Computed values

Li4Al3Ge3O12Cl sodalite by DFT (r2SCAN) (remark: signs depend on the cell's orientation) -> electronic contribution to the electro-optic coefficient r41 -0.34 pm/V
YWN3 (Ama2) by DFT (r2SCAN) (remark: signs depend on the cell's orientation) -> electronic contribution to the electro-optic coefficient r23 -1.43 pm/V, electronic contribution to the electro-optic coefficient r42 -1.43 pm/V, electronic contribution to the electro-optic coefficient r33 0.00 pm/V, electronic contribution to the electro-optic coefficient r51 -0.63 pm/V, electronic contribution to the electro-optic coefficient r13 -0.55 pm/V